Computed values

| formula | space group | system | method | result |
|---|---|---|---|---|
| BaMn2O3 | Immm | - | r2SCAN meta-GGA | mean spins with what they induce (Mn) 4.86 μB |
| lithium rhodanide (LiSCN) | Pnma | - | r²SCAN shifted to the HSE06 gap | refractive index at long wavelengths 1.93; electronic permittivity 3.74; refractive index at 589 nm 1.99; birefringence at long wavelengths 0.546; birefringence at 589 nm 0.607; Abbe number 24 |
| Pb2SnF8 | C2/m | - | r2SCAN meta-GGA | field gradient Vzz (Pb) 15.0 ×10²¹ V/m²; field gradient's asymmetry (Pb) 0.97; field gradient Vzz (Sn) -7.50 ×10²¹ V/m²; field gradient's asymmetry (Sn) 0.00 |
| CaPdPtGe2 | P4/nmm | (101) face, terminated by half a plane of Ca over PdGe | r2SCAN meta-GGA | outer atoms move out from slab middle (Ca) -0.33 Å |
| CaZrSiGeO7 | P1 | -0.8% equibiaxial strain in (001) | DFT (PBEsol) | volume 12.8 Å³ per atom |
| A-site-ordered perovskite NaCu3V4O12 | - | substitutional zinc impurity at the copper site (Zn_{Cu}), 1 out of 6 | HSE06 hybrid DFT | substitution energy -1.72 eV |
| Ta14NbMo | Cmmm | - | r2SCAN meta-GGA | interband ε2 (3 eV) 16; interband ε2 (5 eV) 15 |
| Zn2SeS | P-4m2 | - | DFT (PBEsol) | volume 20.8 Å³ per atom |
| TlCuSbTe3 | P21/m | - | r²SCAN+rVV10 | states at the Fermi level per eV per atom of its element (Te 5p) 0.50 |
| MnFeSi | P3m1 | - | r2SCAN meta-GGA | mean Bader basin volume (Mn) 9.9 Å³; mean Bader basin volume (Fe) 11.0 Å³; mean Bader basin volume (Si) 11.1 Å³ |
| MgCdZn5S7 | R3m | - | r²SCAN+D3(BJ) | hole mass (harmonic mean over directions) 0.621 m_e |
| CdBe2Se3 | Fdd2 | - | r2SCAN meta-GGA | net magnetic moment 0.00 μB per atom |
| SrB2O4 | C2 | - | r2SCAN meta-GGA | calculated least direct gap 5.67 eV |
| NaSr4GeSe4 | P-4 | - | r2SCAN meta-GGA | volume 30.1 Å³ per atom |
| Co4PdZn5 | P21 | - | DFT (PBEsol) | bulk modulus 162 GPa |
| MgCd4S5 | R3m | 300 K | r²SCAN+rVV10 | median free path (heat carriers) 69 nm; median speed (heat carriers) 2.0 km/s; median lifetime (heat carriers) 35 ps |
| XeTe4O4F20 | P-1 | - | r²SCAN+rVV10 | energy above hull 125 meV/atom; cohesive energy 3.12 eV/atom; density 4.34 g/cm³; formation energy with spin-orbit coupling -1.760 eV/atom |
| Sr16Mn8O29 | P1 | - | r²SCAN+U | energy above hull 0.0 meV/atom; density 5.23 g/cm³ |
| CaIrAl2 | Cmcm | - | r2SCAN meta-GGA | volume 20.1 Å³ per atom |
| BiAsN | Cm | - | r²SCAN shifted to the HSE06 gap + spin-orbit coupling | refractive index at 589 nm (perpendicular to the ab plane) 3.04; refractive index at 589 nm (along b) 4.25; refractive index at 589 nm (along a) 4.28 |
| SrCu9Al4 | I4/mcm | - | r2SCAN meta-GGA | interband ε2 (3 eV) 9.7; interband ε2 (5 eV) 5.1 |
| Fe2RhCu | Cmmm | - | r2SCAN meta-GGA | absorption of a small sphere in water (400 to 700 nm) 13 μm²/μm³; absorption of a small sphere in water (700 to 1350 nm) 4.5 μm²/μm³ |
| In5Ga3 | Cmmm | - | r2SCAN meta-GGA | interband ε2 (0.5 eV) 190; interband ε2 (0.75 eV) 98; interband ε2 (1 eV) 70; interband ε2 (1.25 eV) 49; interband ε2 (1.5 eV) 31; interband ε2 (2 eV) 13 |
| La2PtSi2 | C2/m | - | r2SCAN meta-GGA | plasma frequency 2.32 eV; rms Fermi velocity 2.74 ×10⁵ m/s; resistivity times mean free path 30.6 ×10⁻¹⁶ Ω m²; lowest plasma frequency 2.00 eV; highest plasma frequency 2.68 eV; resistivity times mean free path along best axis 26.1 ×10⁻¹⁶ Ω m² |